r2SCAN run on Y3NiIn3Sn2 [P-62m] finished: atomic volume = 23.8 A^3/atom
r2SCAN run on K3NaOs2O9 [P6_3/mmc] finished: reflectance at a wavelength of 450 nm = 19 %, reflectance at a wavelength of 550 nm = 16 %, reflectance at a wavelength of 633 nm = 13 %, reflectance at a wavelength of 650 nm = 13 %
r2SCAN run on Sc4RuPd2In [R-3m] finished: lightness in the CIE L*a*b* color space = 70, CIELAB a* (+ red, − green) = -1, CIELAB b* (+ yellow, − blue) = -3, C*_ab = 3
r2SCAN run on Zr3Te4 [P63/m] finished: compression modulus = 48 GPa